Computed values

We ran r2SCAN+rVV10 shifted to the HSE06 gap on Y₃CeCs₄Se₈ (R3̄m) and found that its refractive index at 589 nm (across c) is 2.18 and its refractive index at 589 nm (along c) is 2.12.

We ran r²SCAN on Sc₃Ge₂ (P4/mbm) and found that its mean Bader basin volume (Sc) is 14.2 Å³ and its mean Bader basin volume (Ge) is 28.8 Å³.

When Ba2Ag5Ga3 (P-4m2) is calculated with r²SCAN, the permittivity at 633 nm (ε1) is -14 and the permittivity at 633 nm (ε2) is 17.

When BaIn2ThCl8 (Pmmm) is calculated with r2SCAN+rVV10, the formation energy is -2.12 eV per atom.

We ran vdW-DF2 on ordered Sc₀.₂₅Al₀.₇₅N (P3m1) (+1% (0001) biaxial strain) and found that its volume is 12.1 Å³ per atom.

We ran r²SCAN on CrCaBa₂N₄ (Pmmn) and found that its gap slope with pressure is 7.1 meV/GPa, its theoretical gap slope with log volume is -0.55 eV, its theoretical least direct gap slope with log volume is -0.70 eV and its hydrostatic bulk modulus is 77.8 GPa.

We ran r2SCAN shifted to the HSE06 gap on TiSnB₂O₆ (R3̄) and found that its onset of direct absorption at 1 per μm is 3.24 eV, its theoretical onset above band gap is 0.06 eV, its onset of direct absorption at 10 per μm is 3.30 eV, its direct absorption at 589 nm is 0.00 per μm and its efficiency of an ideal solar cell 0.5 μm thick by direct absorption is 2.6 %.

We ran r²SCAN on EuCeB₈ (Cmmm) and found that its resistivity times mean free path along worst axis is 60.2 ×10⁻¹⁶ Ω m².

When an indium monovacancy (V(In)) in luzonite-type In₀.₂₅Ga₀.₇₅P is calculated with r2SCAN with HSE06 band edges (remark: further charges may be stable), the transition level above valence band (-2/-3) is 1.15 eV and the transition level below conduction band (-2/-3) is 0.90 eV.

We ran r²SCAN on ZrTi2Ni4P4 (Pm) and found that its mean Bader basin volume (Zr) is 12.4 Å³, its mean Bader basin volume (Ti) is 9.6 Å³, its mean Bader basin volume (Ni) is 11.8 Å³ and its mean Bader basin volume (P) is 17.8 Å³.

We ran r²SCAN on B19 IrW (Pmma) and found that its elastic constant (C11) is 669 GPa, its elastic constant (C12) is 201 GPa, its elastic constant (C13) is 237 GPa, its elastic constant (C22) is 704 GPa, its elastic constant (C23) is 179 GPa and its elastic constant (C33) is 629 GPa.

We ran r2SCAN with HSE06 band edges on a nitrogen dopant on an oxygen site (N(O)) in ordered Cd₀.₂₅Zn₀.₇₅O (Pmn2₁) (at (0, 0.16, 0.58), Wyckoff 2a) and found that its unpaired electrons (charge 0) is 1 and its unpaired electrons (charge -1) is 0.00.

When CuRh₅Fe₄ (P4/mmm) is calculated with r²SCAN, the elastic constant (C11) is 301 GPa, the elastic constant (C12) is 178 GPa, the elastic constant (C13) is 164 GPa, the elastic constant (C33) is 314 GPa, the elastic constant (C44) is 121 GPa and the elastic constant (C66) is 133 GPa.

When PtTaTi₂ (Ama2) is calculated with r²SCAN, the states at the Fermi level is 0.70 per eV per atom.

When C₁₂H₁₈ClNO₂ (P2₁) is calculated with r2SCAN+rVV10, the nearest neighbours (H–N) is 1.04 Å, the nearest neighbours (C–H) is 1.08 Å, the nearest neighbours (C–O) is 1.21 Å, the nearest neighbours (C–C) is 1.39 Å and the nearest neighbours (H–Cl) is 2.09 Å.

When Hf₀.₈₃Ta₀.₁₇O₂.₀₈₅ glass is calculated with r2SCAN+rVV10 (remark: a learned potential made the glass), the harmonic heat capacity (100 K) is 0.116 J/(g K), the harmonic heat capacity (150 K) is 0.171 J/(g K), the harmonic heat capacity (200 K) is 0.215 J/(g K), the harmonic heat capacity (250 K) is 0.248 J/(g K), the harmonic heat capacity (300 K) is 0.273 J/(g K) and the harmonic heat capacity (400 K) is 0.305 J/(g K).

When a (210) slab of RhScGe (Pnma) is calculated with r2SCAN+rVV10, the work function is 4.33 eV.

We ran r²SCAN on AlNiTa (Imma) and found that its mean Bader basin volume (Ta) is 16.4 Å³, its mean Bader basin volume (Ni) is 16.6 Å³ and its mean Bader basin volume (Al) is 7.8 Å³.

When C₇H₆N₄S (P1̄) is calculated with r2SCAN+rVV10 shifted to the HSE06 gap, the onset of direct absorption at 1 per μm is 2.88 eV, the theoretical onset above band gap is 0.04 eV, the onset of direct absorption at 10 per μm is 2.92 eV, the direct absorption at 589 nm is 0.00 per μm and the efficiency of an ideal solar cell 0.5 μm thick by direct absorption is 5.7 %.

We ran r2SCAN + SOC on electrons in CaBi2PdO6 (R3) (remark: The undoped crystal's own electrons and holes change the coefficient by 10 μV/K or more up to 10¹⁸ per cm³ at 900 K, and the second set's often at heavier doping and lower temperature too. Those values hang on the gap, and on giving electrons and holes the same relaxation time. r2SCAN usually makes a gap too narrow. HSE06 gives these bands a gap of 2.23 eV) and found that its highest power factor over relaxation time (300 K) is 12 ×10¹⁰ W/(m K² s), its highest power factor over relaxation time (600 K) is 26 ×10¹⁰ W/(m K² s) and its highest power factor over relaxation time (900 K) is 32 ×10¹⁰ W/(m K² s).

When 3R-MoSe2 (R3m) (at 300 K) is calculated with r2SCAN+rVV10, the median speed (heat carriers along the best direction) is 2.6 km/s and the median lifetime (heat carriers along the best direction) is 30 ps.

When PbSn₃S₈ (P422) is calculated with GGA-PBEsol, the formation energy is -0.29 eV per atom.

When MoTaTiO₆ (P3̄1c) is calculated with r2SCAN+U, the energy above hull is 42 meV/atom, the density is 6.81 g/cm³ and the formation energy with spin-orbit coupling is -2.874 eV/atom.

We ran r²SCAN on CuPt₂Li₆ (R3̄m) and found that its electrons per atom (filled shells, Pt 5d) is 9.4, its band centre from the Fermi level (filled shells, Pt 5d) is -2.99 eV, its electrons per atom (filled shells, Cu 3d) is 9.8 and its band centre from the Fermi level (filled shells, Cu 3d) is -2.79 eV.

When GeAsSe (Pnna) is calculated with r2SCAN+rVV10, the mean phonon frequency (Ge) is 196 cm-1, the mean phonon frequency (As) is 166 cm-1 and the mean phonon frequency (Se) is 140 cm-1.

We ran r²SCAN on Al₂ZnPt₄Y (R3̄m) and found that its states at the Fermi level is 0.31 per eV per atom.

We ran HSE on an oxygen monovacancy adjacent to a zirconium dopant on an yttrium site (V(O)–Zr(Y)) in cubic Y₂O₃ (Ia3̄) and found that its binding energy (positive if they attract) (Fermi level at the host's own trapped hole's level) is -0.47 eV, its binding energy (positive if they attract) (Fermi level at mid-gap) is -0.47 eV, its binding energy (positive if they attract) (Fermi level at the conduction band's bottom) is 0.17 eV and its binding energy (positive if they attract) (between neutral defects) is 0.33 eV.

When Sc4PdNi2Cu (R-3m) (-0.5% biaxial strain in the (10-10) plane) is calculated with GAM, the volume is 17.4 Å³ per atom.

We ran r2SCAN with HSE06 band edges on F on O's site in BaWO4 (P21/c) (site 4e at 0.14 0.75 0.71, in the growth that favours it most) (remark: further charges may be stable) and found that its formation energy with Fermi level at valence band top (charge +1) is -2.88 eV and its formation energy with Fermi level at valence band top (charge 0) is 0.94 eV.

We ran HSE on RbUV2O8 (P-3m1) and found that its theoretical band gap is 3.36 eV.

When Na2O2 (P-62m) is calculated with r²SCAN, the refractive indices for light polarised (across c) is 1.481 and the refractive indices for light polarised (along c) is 1.642.

We ran r²SCAN on a (101̄1) slab of trigonal BiF₃ (outermost layer F, subsurface a half-occupied layer of F, a half-occupied layer of F and Bi, from the bulk band edges) and found that its surface electron affinity is 2.62 eV.